First-principles data

According to GW (G0W0@PBE), MgAgAs-type ScAuSn has a calculated energy gap of 0.16 eV.
At the DFT-r2SCAN level, orthorhombic CsTcO4 (Pnma) shows an energy above the convex hull of 0.0 meV/atom, a cohesive energy (E_coh) of 4.91 eV atom⁻¹ and a volumetric mass density of 4.02 g/cc.
According to DFT-r2SCAN, LiBaLuS3 (Cmcm) has a Ba 5p orbital occupancy per atom of 6.0, a Ba 5p-band center vs. VBM (occupied states) of -12.10 eV, a Lu 5d orbital occupancy per atom of 1.9, a Lu 4f orbital occupancy per atom of 14, a Lu 4f-band center vs. VBM (occupied states) of -3.71 eV and a S 3p orbital occupancy per atom of 5.1.
At the r²SCAN+SOC level, monoclinic SrAuScSe3 (P2_1/m) (remark: The undoped crystal's own electrons and holes change the coefficient by 10 μV/K or more up to 10¹⁹ per cm³ at 300 K, up to 10²⁰ at 600 K and up to 10²⁰ at 900 K, and the second set's often at heavier doping and lower temperature too. Those values, of which some even have their sign reversed, hang on the gap, and on giving electrons and holes the same relaxation time. r2SCAN usually makes a gap too narrow. HSE06 gives these bands a gap of 0.50 eV) shows an intrinsic S(300 K) along the σ_max axis of 39 μV/K, an intrinsic S(600 K) along the σ_max axis of 58 μV/K, an intrinsic S(900 K) along the σ_max axis of 58 μV/K, a S (undoped, second-best conducting axis, 300 K) of -155 μV/K, a S (undoped, second-best conducting axis, 600 K) of -157 μV/K and a S (undoped, second-best conducting axis, 900 K) of -155 μV/K.
At the r²SCAN+rVV10 level, BiReO5 (P-1) shows an exfoliation energy of 20.1 meV/Å^2.
At the DFT-r2SCAN level, TaNb4B6 (Cmmm) shows a lightness in the CIE L*a*b* color space of 77, an a* coordinate in CIELAB color space of 1, a CIE b* of 4 and a metric chroma C*ab of 4.
According to DFT-r2SCAN, LaY3Co8 (R3m) has a bare plasma frequency ωpl of 2.45 eV, a vF,rms of 2.44 ×10⁵ m/s, a ρ0 × λ of 24.5 ×10⁻¹⁶ Ω m², a lowest free-carrier plasma energy of 2.14 eV, a maximum plasma frequency of 2.60 eV and a ρλ product along the best axis of 21.9 ×10⁻¹⁶ Ω m².
According to DFT-r2SCAN, orthorhombic Na2EuF6 (Amm2) has a Eu local moment of 5.57 μ_B.
According to DFT-r2SCAN, NbMn2 Laves phase has a nearest-neighbour Mn–Mn distance of 2.44 Å and a Nb–Mn nearest-neighbor distance of 2.91 Å.
According to r²SCAN+rVV10, monoclinic C6H14N4 (C2/c) has a ratio of bulk to shear moduli (K/G) of 2.87, a P-wave velocity VP of 3.79 km/s, a transverse acoustic velocity of 1.85 km/s, a mean sound speed of 2.08 km/s, a Debye temperature θD of 308 K and a minimum lattice thermal conductivity of 1.0 W/mK.
At the r²SCAN+U level, rhombohedral AlCr2VO6 (R3) (300 K) shows a grain-interior phonon thermal conductivity parallel to a at 100 nm grain size of 14 W/mK, an intragranular κ_lat along the b axis (grain size 100 nm) of 14 W/mK and a κL ∥ c (within one 100 nm grain) of 15 W/mK.
At the DFT-r2SCAN level, Rb2KAgF6 (I4/m) shows an antiferromagnetic-to-paramagnetic transition temperature of 4.7 K, a mean-field critical temperature of 6.6 K, a Curie-Weiss temperature θCW of -6.4 K and a magnon bandwidth of 1.8 meV.
According to DFT-HSE06, the (Se_{P} + V_{In}) complex in zinc-blende InP (remark: Se_P–v_In can rearrange into a lower defect; shallow levels aren't counted) has a minimum stable defect charge q of -2 e.
At the r²SCAN with HSE06 band edges level, a V_{O} center in tetragonal Hf2ON2 (I4/mmm) (in the growth limit that most favours this defect) (remark: further charges may be stable) shows a formation energy in the +2 charge state with the Fermi level at the valence band maximum of 1.24 eV, a formation energy in the +1 charge state with the Fermi level at the valence band maximum of 0.76 eV and a formation energy in the 0 charge state with the Fermi level at the valence band maximum of 2.36 eV.
At the DFT-r2SCAN level, cubic TaPtSi (F-43m) shows a V/N of 17.8 Å³/atom.
According to r²SCAN+rVV10 with HSE06 band edges, Pmc21 ScAlN2(010) [wurtzite (10-10)] on I-42d SiO2(001) has a valence band step from SiO2 to ScAlN2 of 2.08 eV and a conduction band step from SiO2 to ScAlN2 of -1.53 eV.
According to DFT-r2SCAN, AmTa4O11 (P6322) has an Am local moment of 6.06 μ_B.
At the DFT-r2SCAN level, rhombohedral CaZrZn17 (R3m) shows a shear elastic modulus of 61.2 GPa, a Young's modulus E of 151 GPa, a Poisson's ratio (μ) of 0.24, a volumetric mass density of 7.15 g/cc, an incompressibility K of 95.3 GPa and a universal anisotropy factor AU of 0.03.
According to r²SCAN with HSE06 band edges, a Sc_{Zn} center in ZnSc2S4 thiospinel has an E(+1/0) - E_VBM of 1.55 eV and a donor ionization energy (+1/0) of 0.02 eV.
According to DFT-HSE06, monoclinic NaCa2OsO6 (P2_1/c) has a max abs(m) in Os atomic spheres of 0.43 μ_B.
According to DFT-r2SCAN, tetragonal SrAg2O2 (I4_1/amd) has a C11 of 92.0 GPa, a C12 of 39.3 GPa, a C13 of 72.2 GPa and a C44 of 13.8 GPa.
According to DFT-r2SCAN, cubic ZrPtGe (F-43m) has a shear elastic modulus of 66.6 GPa, a Young's modulus E of 175 GPa, a Poisson's ratio (μ) of 0.31, a volumetric mass density of 10.2 g/cc, an incompressibility K of 157 GPa and a universal anisotropy factor AU of 0.27.
According to DFT-r2SCAN, the (Ga_{Zn} + Si_{Zn}) complex in wurtzite ZnO (P6_3mc) has a binding energy (energy cost of separating the pair) for Ga_{Zn}^• + Si_{Zn}^•• → (Ga_{Zn}–Si_{Zn})^••• of -1.07 eV.
At the DFT-r2SCAN level, hexagonal BaCu2 (P6/mmm) shows a Fermi-level DOS projected onto Ba 5d orbitals (per eV per Ba atom) of 0.65 and a Fermi-level DOS projected onto Cu 3d orbitals (per eV per Cu atom) of 0.052.
At the r²SCAN+U level, CrGeMoO6 (P42nm) shows a bulk modulus K of 249 GPa.
At the DFT-r2SCAN level, KIO4 (I41/a) shows a per cent change in a-axis length for a unit-cell volume change of 1 per cent of 0.31 and a linear strain along c (%) per 1% increase in volume of 0.38.
According to r²SCAN+rVV10, Cmcm ZrSi2(010) on Immm Li2PdO2(001), fit 2 (remark: this method failed a lab check: work of separation) has a W_sep of 2.40 J m⁻².
At the DFT-r2SCAN level, monoclinic Ni8GeAs2 (C2/m) shows a C44 of 66.9 GPa, a C55 of 25.0 GPa, a C66 of 61.8 GPa, a C15 of -19.9 GPa, a C25 of 28.1 GPa and a C35 of 7.7 GPa.
At the DFT-r2SCAN level, tetragonal Li2ScGaTe4 (I-4) (remark: doubtful) shows a direction-averaged hole mass mh (harmonic mean) of 1.101 mₑ.
At the HISS+SOC level, the (110) surface of In6Ga2Bi (C2/m) (8.5 Å film) shows a calculated energy gap of 0.00 eV.
According to r²SCAN+U, orthorhombic TaMoO4 (Cmmm) has an energy above the convex hull of 30 meV/atom, a volumetric mass density of 7.87 g/cc and a formation energy with SOC of -2.692 eV atom⁻¹.
According to DFT-r2SCAN, HfNbSi2As2 (P4mm) has a magnitude of e²qQ/h at the Nb site of 31.5 MHz, a frequency of the uppermost Nb NQR line of 5.25 MHz, a principal EFG component Vzz at the Si site of -4.80 ×10²¹ V/m² and a Si-site field-gradient asymmetry parameter of 0.03.